Computed values

Task: estimate the r2SCAN result for CdI2-type hafnium(IV) sulfide.
Answer: fixed-lattice dE_VBM/dT at 300 K 0.09 meV/K, ZPR_v at fixed lattice constants 67 meV and VB edge energy shift ΔEv at 300 K excluding lattice expansion 79 meV

Q: What does r²SCAN+rVV10 with HSE06 band edges give for Mn on Sr's site in SrAu2S2 in I41/amd (in the growth that favours it most)?
A: The formation energy (charge +2, Fermi level at VBM) is 1.36 eV, the formation energy (charge -1, Fermi level at VBM) is 3.86 eV, the formation energy (charge -2, Fermi level at VBM) is 6.77 eV and the formation energy (charge -3, Fermi level at VBM) is 9.04 eV.